Computed values

Formula & Theory & Shortest distance across [Å] & Interface dipole [eV] \\
\hline
film of P6$_{3}$/mmc AuSn(10-11) on Fm-3m HfO$_{2}$(111) & r2SCAN+rVV10 & 2.17 & 0.51 \\
film of I4$_{1}$/amd Sn(101) on C2/m Sc$_{2}$Si$_{2}$O$_{7}$(110) & r2SCAN+rVV10 & 2.34 & -0.0482 \\
film of P6$_{3}$22 Ni$_{3}$N(10-11) on R-3m MgCN$_{2}$(11-20) & r2SCAN+rVV10 & 1.91 & 0.716 \\
film of P6$_{3}$/mcm Zr$_{5}$Al$_{3}$C(10-10) on Pm-3m Ca$_{3}$SnO(110) & r2SCAN+rVV10 & 2.82 & 2.72 \\